compound & system & functional & remark & result & experimental value \\
\hline
Ti$_2$AlN (0001) on a potassium peroxide (111) substrate & - & r2SCAN+rVV10 with HSE06 band edges & this method failed a lab check: a barrier's change between two metals on one substrate & electron barrier 3.29 eV; hole barrier 0.950 eV & - \\
indium (101) coating on rhombohedral perovskite-type lanthanum aluminate (11$\bar{2}$0) & - & r2SCAN+rVV10 with HSE06 band edges & - & electron barrier 1.25 eV & - \\
hexagonal niobium nitride (10$\bar{1}$0) on a NaTlO$_2$ (10$\bar{1}$4) substrate & - & r2SCAN+rVV10 with HSE06 band edges & this method failed a lab check: a barrier's change between two metals on one substrate & electron barrier -0.414 eV; hole barrier 2.24 eV & - \\
Pm-3m Ti3AlC(100) on P4/nmm BaHCl(001) & - & r2SCAN+rVV10 with HSE06 band edges & this method failed a lab check: a barrier's change between two metals on one substrate & electron barrier 1.17 eV; hole barrier 3.27 eV & - \\
NbCr$_2$/InAlAs$_2$ (110) interface & - & r2SCAN with HSE06 band edges & this method failed its lab check & electron barrier 0.56 eV; hole barrier 0.80 eV & - \\
silver (111) on a Cu$_2$HgSiSe$_4$ (010) substrate & - & r2SCAN+rVV10 with HSE06 band edges & this method failed a lab check: a barrier's change between two metals on one substrate & electron barrier -0.0684 eV; hole barrier 1.11 eV & - \\
LaPb$_3$/silicon (001) interface & - & r2SCAN with HSE06 band edges & this method failed its lab check & electron barrier 0.26 eV; hole barrier 0.86 eV & - \\
nickel (111) coating on β-YF3-type yttrium fluoride (010) & - & r2SCAN+rVV10 with HSE06 band edges & - & electron barrier 3.92 eV & - \\
PrHg (110) on a silver copper sulfide (010) substrate & - & r2SCAN+rVV10 with HSE06 band edges & this method failed a lab check: a barrier's change between two metals on one substrate; 4f levels left out & electron barrier 0.60 eV; hole barrier 0.53 eV & - \\
CoSi on Si(111), with segregated Zn & - & r2SCAN with HSE06 band edges & this method failed its lab check & electron barrier 0.49 eV; hole barrier 0.63 eV & - \\
Pm-3m TiIr3(110) on F-43m GaAs(110) & - & r2SCAN+rVV10 with HSE06 band edges & this method failed a lab check: a barrier's change between two metals on one substrate & electron barrier 0.707 eV; hole barrier 0.599 eV & - \\
iridium (110) on a Sr$_3$Ti$_2$O$_7$ (001) substrate, lattice match 2 & - & r2SCAN+rVV10 with HSE06 band edges & this method failed a lab check: a barrier's change between two metals on one substrate & electron barrier 0.474 eV; hole barrier 2.98 eV & - \\
1L tungsten disulfide on a Cu$_3$Au (111) electrode & - & r2SCAN+rVV10 with HSE06 band edges & this method failed a lab check: a barrier's change between two contacts, against spectra & electron barrier 0.645 eV; hole barrier 1.421 eV & - \\
TaRu (110) on a RbLaO$_2$ (10$\bar{1}$4) substrate & - & r2SCAN+rVV10 with HSE06 band edges & this method failed a lab check: a barrier's change between two metals on one substrate & electron barrier 0.92 eV; hole barrier 3.82 eV & - \\
dinickel silicide/gallium phosphide (001) interface & - & r2SCAN with HSE06 band edges & this method failed a lab check: a barrier's change between two contacts on one III–V crystal; this method failed a lab check: a barrier's change between two nitrides or other such compounds on Si or Ge & electron barrier 1.27 eV; hole barrier 0.97 eV & - \\
scandium monosilicide/silicon (001) interface, with segregated N & - & r2SCAN with HSE06 band edges & this method failed its lab check & electron barrier 0.30 eV; hole barrier 0.82 eV & - \\
zirconium silicon selenide (001) on a Cu$_2$CdSiTe$_4$ (110) substrate & - & r2SCAN+rVV10 with HSE06 band edges & this method failed a lab check: a barrier's change between two metals on one substrate & electron barrier 0.795 eV; hole barrier 0.345 eV & - \\
Sb in place of Si at the interface of NiSi(100) on Si(111) & 1.3×10¹⁴ per cm² & r2SCAN & an idealized interface; this method failed its lab check & electron barrier 0.28 eV; hole barrier 0.49 eV & - \\
1L tin selenide on an aluminum (100) electrode & - & r2SCAN+rVV10 with HSE06 band edges & this method failed a lab check: a barrier's change between two contacts, against spectra & electron barrier 0.706 eV; hole barrier 0.839 eV & - \\
1L germanium selenide on a 1T-TaS$_2$ electrode & - & r2SCAN+rVV10 with HSE06 band edges & this method failed a lab check: a barrier's change between two contacts, against spectra & electron barrier 1.74 eV; hole barrier 0.127 eV & - \\
4H-SiC covered by a-Si$_{0.8}$Tm$_{0.2}$O$_{1.9}$ & - & r2SCAN with hybrid band edges & a learned potential made the glass; this method failed a lab check: barrier for electrons; 4f levels left out & electron barrier 2.18 eV & - \\
Nb$_3$Te$_4$ (10$\bar{1}$0) on a boron (01$\bar{1}$2) substrate & - & r2SCAN+rVV10 with HSE06 band edges & this method failed a lab check: a barrier's change between two metals on one substrate & electron barrier 1.07 eV; hole barrier 0.98 eV & - \\
Ir on AlGaSb2(001) & - & r2SCAN with HSE06 band edges & this method failed a lab check: a barrier's change between two contacts on one III–V crystal; this method failed a lab check: a barrier's change between two nitrides or other such compounds on Si or Ge & electron barrier 0.50 eV; hole barrier 0.35 eV & - \\
molybdenum phosphide/silicon (110) interface & - & r2SCAN with HSE06 band edges & this method failed its lab check & electron barrier 0.33 eV; hole barrier 0.79 eV & - \\
nickel disilicide (110) on a hexagonal molybdenum ditelluride (0001) substrate & - & r2SCAN+rVV10 with HSE06 band edges & this method failed a lab check: a barrier's change between two metals on one substrate & electron barrier 0.56 eV; hole barrier 0.65 eV & - \\
Pt2Ge on BeTe(110) & - & r2SCAN with HSE06 band edges & this method failed a lab check: a barrier's change between two contacts on one III–V crystal; this method failed a lab check: a barrier's change between two nitrides or other such compounds on Si or Ge & electron barrier 1.75 eV; hole barrier 0.659 eV & - \\
Sm on InP(001) & - & r2SCAN with HSE06 band edges & this method failed a lab check: a barrier's change between two contacts on one III–V crystal; this method failed a lab check: a barrier's change between two nitrides or other such compounds on Si or Ge; 4f levels left out & electron barrier -0.245 eV; hole barrier 1.58 eV & - \\
VRh$_3$ (110) on an Y$_3$TaO$_7$ (100) substrate, lattice match 2 & - & r2SCAN+rVV10 with HSE06 band edges & this method failed a lab check: a barrier's change between two metals on one substrate & electron barrier 1.67 eV; hole barrier 3.40 eV & - \\
gold (111) on a titanium dioxide (101) (I4$_1$/amd) substrate & - & r2SCAN+rVV10 with HSE06 band edges & this method failed a lab check: a barrier's change between two metals on one substrate & electron barrier 0.291 eV; hole barrier 3.30 eV & Au on TiO2: Schottky barrier for electrons 0.95 eV (298 K, 35 nm sputtered Au, in air, barrier raised by adsorbed oxygen, current-voltage) \\
aluminum (100) on a magnesium sulfide (100) substrate & - & r2SCAN+rVV10 with HSE06 band edges & this method failed a lab check: a barrier's change between two metals on one substrate & electron barrier 1.72 eV; hole barrier 2.11 eV & - \\
Pd$_2$Ge (10$\bar{1}$0) on a calcium fluoride (111) substrate & - & r2SCAN+rVV10 with HSE06 band edges & this method failed a lab check: a barrier's change between two metals on one substrate & electron barrier 4.05 eV; hole barrier 5.44 eV & - \\
gold (111) on a bismuth dioxide (100) substrate & - & r2SCAN+rVV10 with HSE06 band edges & this method failed a lab check: a barrier's change between two metals on one substrate & electron barrier 0.334 eV; hole barrier 1.97 eV & - \\